{"formula": "orthorhombic silicon diphosphide", "sg": "Pnma, #62", "case": "two-dimensional (2D) nanosheet, 2-layer stack", "xc": "EV93", "hole eff. mass (directional harmonic avg.) [mₑ]": 3.091}
{"formula": "orthorhombic GeSbTe", "sg": "Pnna, #52", "case": "two-dimensional (2D) nanosheet, 2-layer stack", "xc": "rVV10", "hole eff. mass (directional harmonic avg.) [mₑ]": 0.841}